Computed values

Q: What does r2SCAN give for MnFe5CoNi (space group Immm) (+3% biaxial strain in the (001) plane, other dimensions held)?
A: The density of electronic states g(E) within roughly 0.2 eV on either side of the Fermi level is 0.586 states/eV per atom, the spin polarization near EF is -44.37 % and the highest spin magnetic moment among all atomic sites is 2.964 μB.

Q: What does LDA give for Ni₂PdSn (space group Ama2, orthorhombic) (at 4 GPa)?
A: The density of electronic states g(E) within roughly 0.2 eV on either side of the Fermi level is 0.526 states/eV per atom.

Task: estimate the r²SCAN+rVV10 result for K₂LaBiS₄ (space group P2/m, monoclinic).
Answer: me* 0.48 m₀

Q: What does r2SCAN give for RbBiO₂ (space group C2/c, monoclinic)?
A: The mh* (Fröhlich model) is 2.1 m₀ and the Fröhlich effective mass for electrons is 0.94 m₀.

Q: What does r2SCAN give for BaPt₂Si₂ (space group I4/mmm, tetragonal)?
A: The density is 9.25 g/cc, the ΔE vs. competing phases is 169 meV per atom, the cohesive energy is 5.41 eV atom⁻¹ and the density of states at the Fermi energy is 0.49 per eV per atom.

Task: estimate the r2SCAN result for CsHS (space group P2₁/m, monoclinic) ((010) biaxial strain, ε = +1%).
Answer: lowest ω_opt(Γ) (< 0 if imaginary) 22.66 cm^-1, orientationally averaged electronic relative permittivity εr,∞ 2.670 and n_avg (long-wavelength limit, mean over directions) 1.634

Q: What does r2SCAN give for Hf4NiZn3 (space group P4/mmm)?
A: The Hf 5d partial density of states at the Fermi level per eV per Hf atom is 0.69, the Ni 3d partial density of states at the Fermi level per eV per Ni atom is 0.60 and the Zn 3d partial density of states at the Fermi level per eV per Zn atom is 0.010.

Task: estimate the r2SCAN result for CaAu₃Zn₂ (space group Cmcm, orthorhombic).
Answer: Re(ε) at 633 nm -14 and optical dielectric constant (imaginary part, 633 nm) 18